DFT results

r2SCAN+SOC gives ZrTiZn (I4mm) a cell volume of 109.5 Å³ and a number of formula units Z of 2.
rMS-RPBEl gives SrAgCuGe2 (I-4m2) a cell volume (10 atoms) of 202.7 Å³ and a volume per atom of 20.27 Å³.
r²SCAN gives Pt5Ge (C2/m) a cell volume of 367.8 Å³ and a number of atoms in the cell of 24.
MS2 predicts that Y4BiAsO4 (C2/m) has a cell volume (20 atoms) of 379.3 Å³ and a volume per atom of 18.97 Å³.
r2SCAN+D4 predicts that Al2PAs (R3m) has a cell volume (hexagonal axes) of 257.2 Å³ and a number of formula units Z of 3.
r²SCAN gives beta-PdBi2 a cell volume of 151.4 Å³ and a number of formula units Z of 2.
r²SCAN gives Pb3Hg2S4Te (Imm2) a cell volume of 671.4 Å³, a number of atoms in the cell of 20 and a volume per atom of 33.57 Å³.
PET-OMAD-S (machine-learned potential) gives BaCu2 (Fd-3m) a cell volume (24 atoms) of 478.6 Å³ and a volume per atom of 19.94 Å³.
r²SCAN gives dreyerite (BiVO4) a cell volume of 343.4 Å³ and a number of formula units Z of 4.
r²SCAN gives HfNbV3Mo (R3m) a cell volume (hexagonal axes, Z = 3) of 288.5 Å³.
GGA-PBE predicts that PbGeTe2 (R3m) has a cell volume (hexagonal axes, 12 atoms) of 378.0 Å³.
PET-OMat-S (machine-learned potential) gives CuRhPt4Al6 (I4/mmm) a cell volume (Z = 2) of 348.1 Å³ and a volume per atom of 14.50 Å³.